Calculated properties

| crystal | symmetry | method | CIELAB lightness L* | CIE 1976 a* coordinate | CIE b* | C*_ab |
|---|---|---|---|---|---|---|
| Mg₂ZrN₂ | P3̄m1, No. 164 | r2SCAN+rVV10 | 69 | 7 | 35 | 35 |
| La₂IrB₁₀ | Pbam, No. 55 | DFT-r2SCAN | 67 | 0.00 | 4 | 4 |
| Cu₆AgZn₁₂ | R3̄, No. 148 | DFT-r2SCAN | 87 | 0.00 | 1 | 1 |
| Pt₇Al₃ | C2/m, No. 12 | DFT-r2SCAN | 80 | -1 | 0.00 | 1 |